Simulation summary

Crystal  Symmetry  Functional  Vibrational Helmholtz free energy at 50 K [meV atom⁻¹]  Vibrational Helmholtz free energy at 100 K [meV atom⁻¹]  Vibrational Helmholtz free energy at 200 K [meV atom⁻¹]  Vibrational Helmholtz free energy at 298 K [meV atom⁻¹]  Vibrational Helmholtz free energy at 600 K [meV atom⁻¹]  Vibrational Helmholtz free energy at 1000 K [meV atom⁻¹]
FeKCl3  Pnma  r2SCAN+U  27  23  2  -31  -173  -422